Simulation summary

- Au₂Rb₆OF (R-3m): r2SCAN+rVV10 ⟨q_Bader⟩(Rb) 0.75 e, ⟨q_Bader⟩(Au) -1.06 e, ⟨q_Bader⟩(O) -1.47 e, ⟨q_Bader⟩(F) -0.89 e
- Pb₄CaS₅ (Immm): SG4 harmonic average of the effective mass of holes over crystal directions 0.202 m0